First-principles data

Crystal; Space group; Case; Theory; Remark; Result
La3Cr2CmV2O12; Pmm2, No. 25; -; HSE06; -; theoretical band gap 2.44 eV
zinc-blende ZnS; -; sodium–silver defect pair (Na_Zn–Ag_Zn); HSE06; -; "transition level above valence band (0/-1) 0.81 eV; transition level below conduction band (0/-1) 2.56 eV; transition level above valence band (-1/-2) 1.27 eV; transition level below conduction band (-1/-2) 2.10 eV"
Ni3Cu; Cmmm; -; r²SCAN; metallic, and in good metals electrons carry most of the heat; "bulk over shear modulus 2.32; longitudinal sound speed 5.90 km/s; transverse sound speed 3.09 km/s; mean sound speed 3.45 km/s; Debye temperature 466 K; minimum lattice thermal conductivity 1.4 W/(m K)"
Ru3ThSi2; P6/mmm, No. 191; -; r²SCAN; -; "mean Bader basin volume (Th) 21.1 Å³; mean Bader basin volume (Ru) 17.9 Å³; mean Bader basin volume (Si) 11.6 Å³"
Y4RuRh; C2/c; -; r²SCAN; -; "permittivity at 633 nm (ε1) 3.7; permittivity at 633 nm (ε2) 17"
NiCuCa2Ge2; P-4m2, No. 115; -; r²SCAN; -; phonon-limited resistivity at 300 K 29.5 μΩ cm
Zn2Au5Ag; Immm, No. 71; -; r²SCAN; -; "interband ε2 (3 eV) 6.6; interband ε2 (5 eV) 4.5"
Al8Cr4Dy; I4/mmm, No. 139; -; r²SCAN; -; energy of formation -0.31 eV/atom
ZrSiO4; I41/amd, No. 141; native zirconium interstitial; r²SCAN with HSE06 band edges; -; "transition level above valence band (+1/0) 5.20 eV; transition level below conduction band (+1/0) 1.25 eV; transition level above valence band (0/-1) 5.82 eV; transition level below conduction band (0/-1) 0.63 eV; transition level above valence band (-1/-2) 6.42 eV; transition level below conduction band (-1/-2) 0.02 eV"
C8H5FeNO2; P212121; -; r²SCAN+rVV10; -; "electron mass (along c) 4.5 m_e; electron mass (along b) 7.2 m_e; electron mass (along a) 11 m_e"
Ir2FeMg; P4/mmm, No. 123; -; PBEsol+DMFT; -; "largest lasting moment of a d shell in the paramagnet 1.338 μB; largest instantaneous moment of a d shell 2.163 μB"
Cd2AgCu3I8; C2, No. 5; -; r²SCAN; -; volume 34.5 Å³/atom
ordered GdI0.5Cl2.5; Pm, No. 6; -; HSE06; -; "theoretical least direct gap 3.79 eV; theoretical band gap with spin-orbit coupling 3.41 eV"
HgHf; P4/nmm, No. 129; -; optB86b-vdW; -; "density 14.82 g/cm³; energy above competing phases 23 meV/atom; states at Fermi level 0.79 per eV per atom"
Ti2K3Br9; P21, No. 4; -; r²SCAN+U+rVV10 shifted to the HSE06 gap; -; "refractive index at 589 nm (at 17° from c) 1.93; refractive index at 589 nm (at 13° from a) 1.94; refractive index at 589 nm (along b) 1.97"
NiZnSn2O6; R3; -; SevenNet-l3i5 (machine-learned potential); -; lowest optical phonon at the zone centre (negative if imaginary) 109.4 cm⁻¹
Zn2CuNiAg2Ti2; P-4m2, No. 115; -; PBEsol; -; lowest optical phonon at the zone centre (negative if imaginary) 25.46 cm⁻¹
double perovskite ReNiSr2O6; -; -; HSE06; -; "electron mass in the lightest direction 2.2 m_e; electron mass in the heaviest direction 3.8 m_e; electron density of states mass 2.0 m_e; effective density of conduction states at 300 K 7.1e+19 per cm³; hole mass 1.6 m_e; hole mass in the lightest direction 1.3 m_e"
ordered Mg0.25Zn0.75S; I-42m, No. 121; native zinc interstitial; HSE06; further charges may be stable; "transition level above valence band (+2/+1) 2.90 eV; transition level below conduction band (+2/+1) 0.72 eV; transition level above valence band (+1/0) 2.90 eV; transition level below conduction band (+1/0) 0.71 eV"
a-Si36.36N18.18O45.45; -; interstitial hydrogen atom, mean over sites, Fermi level at the valence band's top, against H2 molecules; HSE06; "this method failed its lab check in oxides; a learned potential made the glass; HSE06 spreads holes too much in silica; the carrier often lies away from the defect"; formation energy (charge 0) 1.13 eV
Ba2Mg2Al15; R-3m; -; r²SCAN; -; "plasma frequency 4.59 eV; rms Fermi velocity 6.27 ×10⁵ m/s; resistivity times mean free path 16.1 ×10⁻¹⁶ Ω m²; lowest plasma frequency 4.33 eV; highest plasma frequency 5.06 eV; resistivity times mean free path along best axis 13.9 ×10⁻¹⁶ Ω m²"
SnAuTb; P63mc, No. 186; -; HSE06; -; "undoped Seebeck coefficient with scattering by density of states (300 K) 58 μV/K; undoped Seebeck coefficient with scattering by density of states (600 K) 94 μV/K; undoped Seebeck coefficient with scattering by density of states (900 K) 81 μV/K"
Ni4Ca2Ge3As; P4mm, No. 99; -; r²SCAN; -; "wavelength (dip in reflectance) 580 nm; reflectance (dip in reflectance) 37 %"
Fe2SrOS2; Pmmn, No. 59; -; r²SCAN; -; "field gradient Vzz (Sr) -5.26 ×10²¹ V/m²; field gradient's asymmetry (Sr) 0.78; quadrupole coupling size (Sr) 38.8 MHz; highest NQR line (Sr) 6.14 MHz; field gradient Vzz (Fe) 5.80 ×10²¹ V/m²; field gradient's asymmetry (Fe) 0.59"